First-principles data

Task: estimate the r2SCAN meta-GGA result for rhombohedral intermetallic LaMg3Ni8 (R3m, no. 160).
Answer: average QTAIM atomic volume of La 19.6 Å3, average QTAIM atomic volume of Mg 5.8 Å3 and average QTAIM atomic volume of Ni 16.1 Å3